| compound | space group | system | experimental value | method | result |
|---|---|---|---|---|---|
| SnZnLu | F-43m | same cell size and shape as LuAuSn | - | DFT (PBEsol) | lowest optical phonon at the zone centre (negative if imaginary) 117.7 cm⁻¹ |
| wurtzite indium(III) nitride | P6$_3$mc | - | - | DFT-LDA | lowest optical phonon at the zone centre (negative if imaginary) 85.28 cm⁻¹ |
| HfZr2TiN4 | P4/mmm | - | - | DFT (PBEsol) | lowest optical phonon at the zone centre (negative if imaginary) 165.9 cm⁻¹; resistivity from phonons at 300 K (in the basal plane) 17.02 μΩ cm; resistivity from phonons at 300 K (along c) 16.97 μΩ cm; electron-phonon coupling constant λ 0.823; electrons' mean free path at 300 K 4.026 nm |
| hcp elemental silver | P6$_3$/mmc | pressurized to 1.5 GPa | Ag (Fm-3m) at ambient pressure: resistivity = 1.6 μΩ cm (300 K), electron–phonon coupling constant = 0.1 (empirical, from tunnelling, Tc and specific heat); Ag (fcc, Fm-3m) at ambient pressure: resistivity = 1.61 μΩ cm (298 K) | DFT (PBEsol) | lowest optical phonon at the zone centre (negative if imaginary) 70.65 cm⁻¹; resistivity from phonons at 300 K (in the basal plane) 1.872 μΩ cm; resistivity from phonons at 300 K (along c) 1.831 μΩ cm; electron-phonon coupling constant λ 0.136; electrons' mean free path at 300 K 46.57 nm |
| anti-CdCl2-type cesium monoxide | - | pressurized to 1.5 GPa | - | PET-OMAD-S (machine-learned potential) | lowest optical phonon at the zone centre (negative if imaginary) 61.46 cm⁻¹ |
| NaSbF$_6$ (sodium hexafluoroantimonate(V)) | Fm-3m | - | - | DFT (PBEsol) | lowest optical phonon at the zone centre (negative if imaginary) -26.00 cm⁻¹ |
| hcp magnesium metal | P6$_3$/mmc | - | - | DFT (PBE) | lowest optical phonon at the zone centre (negative if imaginary) 158.6 cm⁻¹ |
| zinc blende aluminium arsenide | - | biaxial ε$_∥$ = +1.5%, (110) plane | - | DFT (PBE) | lowest optical phonon at the zone centre (negative if imaginary) 333.4 cm⁻¹ |
| CoV2S2Se2 | Cm | - | - | PET-OMat-S (machine-learned potential) | lowest optical phonon at the zone centre (negative if imaginary) 126.9 cm⁻¹ |
| VTaHfC$_2$ | R3m | - | - | r2SCAN meta-GGA | lowest optical phonon at the zone centre (negative if imaginary) 86.66 cm⁻¹ |
| Al$_2$GaP$_2$As | I-4m2 | - | - | DFT (PBE) | lowest optical phonon at the zone centre (negative if imaginary) 94.54 cm⁻¹ |
| SnSi$_3$ | P3m1 | uniaxial strain ∥ [1-100]: +3.6%, transverse dimensions constant | - | GFN1-xTB (tight binding) | lowest optical phonon at the zone centre (negative if imaginary) 59.61 cm⁻¹ |